[HSE06] VPt [P4/nmm, tetragonal]: calculated band-gap energy = 0.00 eV
[r²SCAN+rVV10] tetragonal NbAs(001)/cubic Ge(100) junction, lattice match 2: minimum interfacial distance = 2.58 Å
[r²SCAN+U] RbFeCrF6 [C2]: net magnetic moment μ = 0.78 μB per atom
[r2SCAN] BaSmTcN4 [P21/m]: minimum technetium–nitrogen bond distance d_min = 1.77 Å, minimum samarium–nitrogen bond distance d_min = 2.40 Å, minimum barium–nitrogen bond distance d_min = 2.76 Å
[r²SCAN+rVV10] BaCuAs [I41md]: m_h* (ab plane) = 2.4 m_e, hole effective mass along the c axis = 0.16 m_e
[r2SCAN] La2NiGe3 [Fmmm]: calculated band-gap energy = 0.00 eV [measured: La2NiGe3 (AlB2-derived hexagonal): band gap = 0 eV (a metal, no gap)]
[r²SCAN+U] NiRhTaO6 [P4_2nm, tetragonal]: principal EFG component V_zz at the Ta site = 14.3 ×10²¹ V/m², EFG asymmetry (Ta) = 0.26, Ta quadrupolar coupling constant C_Q (absolute value) = 1097 MHz, highest nuclear quadrupole resonance frequency of tantalum = 234 MHz
[r2SCAN] La3In2Al2 [C2/m, monoclinic]: Al quadrupolar coupling constant C_Q (absolute value) = 2.15 MHz, highest nuclear quadrupole resonance frequency of aluminum = 0.645 MHz